Computed values

Within r2SCAN, the (11-23) surface of Ta6C3N (space group R3) is found to have a specific surface energy of 2.67 J/m2.
Within r2SCAN, the (101) face of BaMn2P2 (space group I4/mmm) (P termination above Mn) is found to have a specific surface energy of 1.00 J/m2.
Within r2SCAN+rVV10, the (1110) surface of MgHg2Cd2Te5 (space group I-4m2) (ending in MgHg2Cd2Te5 over MgHg2Cd2Te5) is found to have a specific surface energy of 0.34 J/m2.
The (111) surface of LiCu2Si (space group Fm-3m) was studied in r2SCAN, where its specific surface energy equals 1.08 J/m2.
The (001) surface of Zr2O (space group P42/mnm) (8.1 Å film) was studied in r2SCAN+D3(BJ)-ATM, where its specific surface energy equals 2.10 J/m2.
Within r2SCAN, the (21-30) surface of D019 Fe3Sn (space group P63/mmc) is found to have a specific surface energy of 1.38 J/m2.
The (110) face of Ba2Pd (space group P4/mmm) was studied in PBEsol, where its specific surface energy equals 0.36 J/m2.
Within HSE06, the (100) surface of CrIr (space group Pmma) (12.5 Å film) (remark: doubtful: it includes the strain energy of another functional's geometry) is found to have a specific surface energy of 2.60 J/m2.
Within r2SCAN+U, the (01-15) face of LiMnF3 (space group R3c) is found to have a specific surface energy of 0.72 J/m2.
The (210) face of ordered ZnTe0.25S0.75 (space group P-43m) was studied in r2SCAN, where its specific surface energy equals 0.70 J/m2.
The (01-12) face of Mg3Sc5N7 (space group R3m) was studied in r2SCAN, where its specific surface energy equals 1.14 J/m2.
Within r2SCAN+rVV10, the (001) face of PbLu2Te4 (space group P2/m) is found to have a specific surface energy of 0.31 J/m2.
Within r2SCAN, the (010) face of Cu2CdSiTeS3 (space group Cm) is found to have a specific surface energy of 0.48 J/m2.
Within r2SCAN+rVV10, the (010) face of AgCd2GaSe2S2 (space group Cm) (AgCd2GaSe2S2 termination above AgCd2GaSe2S2) is found to have a specific surface energy of 0.35 J/m2.
The (111) face of CaPtSi (space group P213) was studied in r2SCAN, where its specific surface energy equals 1.33 J/m2.
Within r2SCAN, the (10-10) surface of Ca3STe2 (space group P63/mmc) (7.3 Å film) (remark: doubtful: the cells may differ in a second way, such as a distortion that only some of them made, so their differences needn't come from the stated change) is found to have a specific surface energy of 0.83 J/m2.
The (110) face of DyLuIrAu (space group F-43m) was studied in r2SCAN, where its specific surface energy equals 1.18 J/m2.
Within r2SCAN, the (100) face of Sr2FeN2 (space group P-1) (remark: may be polar) is found to have a specific surface energy of 0.79 J/m2.
Within r2SCAN+rVV10, the (331) face of beta-lead fluoride is found to have a specific surface energy of 0.39 J/m2.
The (010) surface of Cu2SiO3 (space group Amm2) was studied in r2SCAN (remark: may be polar), where its specific surface energy equals 0.95 J/m2.
The (110) face of CaBe13 (space group Fm-3c) (half a plane of CaBe termination above Be) was studied in r2SCAN, where its specific surface energy equals 2.33 J/m2.
Within r2SCAN, the (118) face of Ca2ScPt7As3 (space group I-4m2) is found to have a specific surface energy of 1.19 J/m2.
Within r2SCAN, the (100) face of CaMgF4 (space group P21/c) is found to have a specific surface energy of 0.59 J/m2.
The (011) surface of B4C (space group Cmc21) was studied in r2SCAN (remark: may be polar), where its specific surface energy equals 3.71 J/m2.
The (111) surface of SrO3 (space group Aea2) was studied in r2SCAN+rVV10 (remark: may be polar), where its specific surface energy equals 1.02 J/m2.
Within r2SCAN, the (100) face of LaRuSi2 (space group P21/m) (La termination above Si) is found to have a specific surface energy of 1.37 J/m2.
Within r2SCAN, the (010) face of O′3-type Na3SbCo2O6 (d_slab = 13.6 Å) (remark: doubtful: the reference from which the result counts may be unsound) is found to have a specific surface energy of 0.47 J/m2.
The (110) face of CoAl2 (space group Fm-3m) (nonmagnetic calculation) was studied in r2SCAN, where its specific surface energy equals 1.68 J/m2.
The (013) face of MoMn2B4 (space group Immm) was studied in r2SCAN, where its specific surface energy equals 2.35 J/m2.
The (001) face of KNaZnO2 (space group C2/c) (d_slab = 4.4 Å) was studied in r2SCAN, where its specific surface energy equals 0.52 J/m2.
The (001) surface of Rh2AsSb (space group P21/c) (8.7 Å film) was studied in PBEsol, where its specific surface energy equals 1.63 J/m2.
Within r2SCAN+rVV10, the (11-26) face of Rb2Na2Sn2Sb2BrCl (space group R3m) (remark: may be polar) is found to have a specific surface energy of 0.48 J/m2.